{"formula": "lithium cyanamide", "sg": "I4/mmm", "xc": "PET-MAD-S 1.6 (machine-learned potential)", "volume of the unit cell [Å³]": 116.7, "number of atoms in the cell": 10}
{"formula": "Pa3Os2RhP3", "sg": "P3m1", "xc": "GGA-PBEsol", "volume of the unit cell [Å³]": 159.4, "number of atoms in the cell": 9}
{"formula": "Ba3Hf3Al2As2", "sg": "P-4m2", "xc": "SevenNet-l3i5 (machine-learned potential)", "volume of the unit cell [Å³]": 377.0, "number of formula units Z": 1, "volume per atom [Å³]": 37.70}
{"formula": "SrCuPbO4", "sg": "I4mm", "xc": "SevenNet-l3i5 (machine-learned potential)", "volume of the unit cell (14 atoms) [Å³]": 188.3}
{"formula": "Sr2OI2", "sg": "Ibam", "xc": "MACE-MPA-0 (machine-learned potential)", "volume of the unit cell [Å³]": 658.9, "number of formula units Z": 4}
{"formula": "NaSrSnNbO6", "sg": "F-43m", "xc": "HSEsol", "volume of the unit cell [Å³]": 500.4, "number of formula units Z": 4}
{"formula": "Hf2Ge3O10", "sg": "C2/m", "xc": "GGA-PBEsol", "volume of the unit cell (Z = 2) [Å³]": 320.3, "volume per atom [Å³]": 10.68}
{"formula": "Ba3LaCuAs4", "sg": "P2/c", "xc": "r²SCAN", "volume of the unit cell (Z = 8) [Å³]": 2272}
{"formula": "Y2GaP", "sg": "C2/m", "xc": "GGA-PBEsol", "volume of the unit cell [Å³]": 187.0, "number of formula units Z": 2}
{"formula": "NbAg2", "sg": "P6/mmm", "xc": "OFR2", "volume of the unit cell [Å³]": 50.17, "number of formula units Z": 1}
{"formula": "TaNb5Ga2N2", "sg": "Amm2", "xc": "r²SCAN", "volume of the unit cell [Å³]": 289.5, "number of formula units Z": 2, "volume per atom [Å³]": 14.47}
{"formula": "Hf4Nb4ZnIn", "sg": "Cmmm", "xc": "MACE-MPA-0 (machine-learned potential)", "volume of the unit cell (20 atoms) [Å³]": 395.9}
{"formula": "ordered AgBTe0.5SSe0.5", "sg": "C2", "xc": "GGA-PBEsol", "volume of the unit cell [Å³]": 286.0, "number of atoms in the cell": 16}
{"formula": "RuCu5", "sg": "Pm", "xc": "r²SCAN", "volume of the unit cell [Å³]": 71.59, "number of formula units Z": 1, "volume per atom [Å³]": 11.93}
{"formula": "BaCaLa2O2F6", "sg": "P4mm", "xc": "r²SCAN", "volume of the unit cell [Å³]": 195.7, "number of formula units Z": 1}
{"formula": "ordered Zn0.5Cd0.5WSe4", "sg": "P2", "xc": "r²SCAN", "volume of the unit cell (12 atoms) [Å³]": 272.1}